{"formula": "SbGaO3", "sg": "No. 8", "xc": "HSE06", "theoretical bandgap energy [eV]": 3.85}
{"formula": "C14H16AlNS2", "sg": "No. 2", "xc": "r2SCAN+rVV10", "per-atom electron population of the occupied C(2p) states": 3.0, "C 2p-band center vs. VBM (occupied states) [eV]": -4.17, "per-atom electron population of the occupied S(3p) states": 3.7, "S 3p-band center vs. VBM (occupied states) [eV]": -3.70}
{"formula": "NiSn2", "sg": "Fm-3m", "xc": "r2SCAN", "mean Bader effective charge Q_B of Ni [e]": -0.51, "mean Bader effective charge Q_B of Sn [e]": 0.25}
{"formula": "Sr3Ge2B6O16", "sg": "No. 2", "case": "oxygen vacancy defect (Vac_O), 2i site at (0.33, 0.93, 0.2), under the growth conditions most favorable for the defect", "xc": "r2SCAN with HSE06 band edges", "remark": "further charges may be stable", "formation energy (E_F = E_g/2) [eV]": 2.43}
{"formula": "amorphous HfSiO4", "case": "hafnium-site tungsten (W_Hf)", "xc": "HSE06", "remark": "this method missed its lab check; a learned potential made the glass; often inside a band", "standard deviation of the vertical 0 → -1 trap level above the valence band edge, taken over sites [eV]": 0.10}
{"formula": "BaPdBiSb", "sg": "No. 63", "xc": "r2SCAN+rVV10", "DOS(E_F) [per eV per atom]": 0.31}
{"formula": "perovskite CaZrS3", "sg": "Pnma", "xc": "r2SCAN", "hydrostatic pressure coefficient of the energy gap [meV/GPa]": -7.5, "theoretical hydrostatic deformation potential of the gap (dE_g/dlnV) [eV]": 0.55, "theoretical direct band gap deformation potential ∂E_g,dir/∂ln V [eV]": 0.55, "K [GPa]": 73.5}
{"formula": "Mg4Cu2In5", "sg": "No. 10", "xc": "r2SCAN", "DOS(E_F) [per eV per atom]": 0.32}
{"formula": "CaOsO4", "sg": "I41/a", "xc": "r2SCAN", "theoretical direct band gap [eV]": 0.807}
{"formula": "Tl2WO6", "sg": "No. 61", "xc": "r2SCAN", "net magnetization [Bohr magnetons per atom]": 0.00}
{"formula": "LiBaSb", "sg": "No. 194", "xc": "r2SCAN+SOC", "remark": "The undoped crystal's own electrons and holes change the coefficient by 10 μV/K or more up to 10¹⁸ per cm³ at 900 K, and the second set's often at heavier doping and lower temperature too. Those values hang on the gap, and on giving electrons and holes the same relaxation time. r2SCAN usually makes a gap too narrow. HSE06 gives these bands a gap of 1.04 eV", "intrinsic a-axis conductivity per unit relaxation time (σ_a/τ) at T = 600 K [×10¹⁸ per Ω m s]": 0.0013, "intrinsic a-axis conductivity per unit relaxation time (σ_a/τ) at T = 900 K [×10¹⁸ per Ω m s]": 0.043, "σ_c/τ (undoped, 600 K) [×10¹⁸ per Ω m s]": 0.00099, "σ_c/τ (undoped, 900 K) [×10¹⁸ per Ω m s]": 0.032}
{"formula": "amorphous TiO2", "case": "aluminum interstitial (Al_i)", "xc": "HSE06", "remark": "this method failed its lab check; a learned potential made the glass; the carrier often lies away from the defect", "σ[ε(+3/+2)] over sites, level referenced to the VBM [eV]": 0.12, "σ[ε(+2/+1)] over sites, level referenced to the VBM [eV]": 0.02}
{"formula": "Cu2CdGeSe3S", "sg": "Cm", "case": "(010) surface, ending in half a plane of CuSe over CdGeSeS, from the bulk band edges", "xc": "HSE06", "surface electron affinity (EA) [eV]": 4.97}
{"formula": "Na3Ag3ZnF8", "sg": "R-3m", "xc": "r2SCAN shifted to the HSE06 gap", "photon energy at which the direct absorption coefficient reaches 1 μm⁻¹ [eV]": 4.43, "theoretical absorption onset energy minus bandgap [eV]": 0.68, "photon energy at which the direct absorption coefficient reaches 10 μm⁻¹ [eV]": 6.53, "direct absorption coefficient at 589 nm [per μm]": 0.00, "η_max of an ideal 0.5 μm thick solar cell (direct transitions only) [%]": 0.0}
{"formula": "MgZnSi2P4", "sg": "No. 82", "xc": "r2SCAN", "bulk/shear modulus ratio": 1.84, "longitudinal elastic wave velocity (v_l) [km/s]": 7.26, "transverse acoustic velocity [km/s]": 4.08, "average acoustic velocity [km/s]": 4.54, "Debye temperature [K]": 498, "glass limit of κ_lat [W/(m K)]": 1.2}
{"formula": "Co5ZnGe3", "sg": "No. 193", "xc": "r2SCAN", "DOS(E_F) [per eV per atom]": 0.44}